First-principles data

## Cl3RbSr [P4/mbm]
r2SCAN meta-GGA results
volume of the unit cell (10 atoms): 340.0 Å³

## CHf3Ta [Pm-3m]
GGA-PBEsol results
volume of the unit cell (5 atoms): 88.58 Å³

## F6GeTe [R-3]
GGA-PBEsol results
volume of the unit cell (hexagonal axes, 24 atoms): 472.5 Å³

## MnMo3V4 [Im-3m]
GGA-PBEsol results
volume of the unit cell: 214.6 Å³
number of atoms in the cell: 16
volume per atom: 13.42 Å³

## MnPt5 [Cmmm]
HSE06 hybrid DFT results
volume of the unit cell: 181.3 Å³
number of formula units Z: 2
volume per atom: 15.11 Å³

## B4C5Ta6 [C2/m]
GGA-PBEsol results
volume of the unit cell (Z = 2): 300.6 Å³
volume per atom: 10.02 Å³

## Sc6As2PS3 [C2/m]
PET-MAD-S 1.6 (machine-learned potential) results
volume of the unit cell (Z = 2): 452.3 Å³

## AgO8Ta3 [P21/c]
r2SCAN meta-GGA results
volume of the unit cell (Z = 4): 598.6 Å³